Simulation summary

According to RPA+ on HSE06's orbitals, sulfur hopping between interstitial positions in diamond-cubic C (neutral charge state) (remark: HSE06's own value at that k-point differs by 0.47 eV from that with the cell's usual sampling, so the defect's levels disperse or its state differs) has a migration energy Em for 3D transport of 3.73 eV.
According to RPA+ on HSE06's orbitals, tungsten hopping between interstitial positions in rutile GeO2 (3+ charge state, unpaired electrons: 1) (remark: this method missed its lab check) has an energy barrier to migration along [0 0 1] of 2.34 eV.
According to CCSD(T) embedded in RPA+, nitrogen hopping between interstitial positions in zincblende ZnS (1- charge state) (remark: this method missed its lab check) has a migration energy Em for 3D transport of 1.55 eV.
At the HSE06 on a learned potential's paths level, Ba migration by the vacancy mechanism in Ba3In2O6 [I4/mmm] (charge: 2, path: the easiest) shows a migration barrier Em of 1.14 eV.
According to r²SCAN, Sb migration by the interstitial mechanism in WSe2 [P63/mmc] (bulk 2H, charge 0, unpaired electrons: 1) (remark: r2SCAN's barrier changed by -0.13 eV from the smaller supercell to the larger, so it may not be converged in the cell's size) has an energy barrier for migration within the (0 0 1) plane of 0.42 eV and an upper bound to the energy barrier for migration in three dimensions of 2.82 eV.
At the r2SCAN on a learned potential's paths level, O migration by the vacancy mechanism in Ruddlesden-Popper Sr2TiO4 [I4/mmm] (charge: -2, path: the easiest) shows a migration barrier Em of 0.62 eV.
At the HSE level, argon hopping between interstitial positions in bulk 2H-MoS2 (neutral charge state) (remark: r2SCAN's barrier changed by -0.35 eV from the smaller supercell to the larger, so it may not be converged in the cell's size) shows an energy barrier for migration within the (0 0 1) plane of 1.41 eV.
According to HSE, diffusion of oxygen-site fluorine via oxygen vacancies in rutile SnO2 (3+ charge state) (remark: The guest and the vacancy have formal charges of one sign, so they may repel, and be kept together only by the definition; this method missed its lab check) has a migration energy Em for 3D transport of 1.50 eV.
At the HSE level, silver hopping between interstitial positions in zircon-type HfSiO4 (neutral charge state, unpaired electrons: 1) (remark: this method missed its lab check) shows an energy barrier to migration along [0 0 1] of 0.08 eV.
At the RPA+ on r2SCAN's orbitals level, lanthanum hopping between interstitial positions in bixbyite In2O3 (3+ charge state) (remark: this method missed its lab check) shows a migration energy Em for 3D transport of 2.35 eV.
According to HSE, zirconium hopping between interstitial positions in anatase TiO2 (4+ charge state) has a migration barrier for 3D percolation of 2.12 eV.
According to r2SCAN on a learned potential's paths, carbon vacancy hopping in U3TaC4 [P2/c] (path: the easiest) has a migration barrier Em of 1.72 eV.
At the RPA+ on HSE06's orbitals level, arsenic hopping between interstitial positions in GaN (1- charge state) (remark: In r2SCAN a form with the displaced host atom further from the guest, or the host further rearranged, lies up to 0.3 eV below the lowest compact form; In earlier runs, with structures that HSE06 relaxed itself, its barrier was 1.95 eV, so r2SCAN's may not suit this or the later methods; this method missed its lab check) shows a (0 0 1) in-plane migration barrier of 1.61 eV.
According to HSE, aluminum hopping between interstitial positions in 3C-SiC (3+ charge state) (remark: this method missed its lab check) has a migration energy Em for 3D transport of 3.09 eV.
At the RPA+ on r2SCAN's orbitals level, diffusion of oxygen-site nitrogen via oxygen vacancies in θ-Al2O3 (1+ charge state) (remark: this method missed its lab check) shows an energy barrier to migration along [0 1 0] of 2.96 eV.
At the RPA+ on HSE06's orbitals level, oxygen vacancy hopping in bixbyite Y2O3 (2+ charge state) (remark: not checked against measurements) shows a 2NN hop barrier (d = 2.93 Å) of 1.23 eV.